Calculated properties

* Hf2TiO6 in No. 136, hole transport: r2SCAN with spin–orbit coupling Seebeck coefficient at 600 K (doping 1e+18 per cm³) 675 μV/K, Seebeck coefficient at 600 K (doping 1e+19 per cm³) 477 μV/K, Seebeck coefficient at 600 K (doping 1e+20 per cm³) 281 μV/K, Seebeck coefficient at 600 K (doping 1e+21 per cm³) 110 μV/K
* SrGa4 (103) on Mo2B (101): r2SCAN+rVV10 work of separation 3.22 J/m², shortest distance across 2.51 Å, contact potential -0.14 eV
* Nb13In3 in No. 202, spin-orbit: if heavy: r²SCAN resistivity at 300 K of a square wire 8 nm wide in r2SCAN, with any correction for spin-orbit coupling 156.0 μΩ cm
* In2S in No. 157, (10-10) slab, 11.4 Å thick layer: PBEsol surface energy 0.34 J/m²
* C2/c clinoferrosilite (FeSiO3): HSE06 sizes of the largest moments within atomic spheres (Fe) 3.52 μB
* Ag3PSe4 in I-42m, electrons: r2SCAN with spin–orbit coupling (remark: The undoped crystal's own electrons and holes change the coefficient by 10 μV/K or more up to 10¹⁸ per cm³ at 900 K, and the second set's often at heavier doping and lower temperature too. Those values hang on the gap, and on giving electrons and holes the same relaxation time. r2SCAN usually makes a gap too narrow. HSE06 gives these bands a gap of 1.29 eV) Seebeck coefficient at 900 K (doping 1e+18 per cm³) -269 μV/K, Seebeck coefficient at 900 K (doping 1e+19 per cm³) -206 μV/K, Seebeck coefficient at 900 K (doping 1e+20 per cm³) -108 μV/K
* TiPd3Sn in No. 63: r²SCAN mean Bader charge (Ti) 1.51 e, mean Bader charge (Pd) -0.69 e, mean Bader charge (Sn) 0.55 e
* NiPS3 in No. 12, (001) slab, terminated by 3 S, with P beneath: r2SCAN+rVV10 moment within spheres of topmost atoms (Ni) 1.39 μB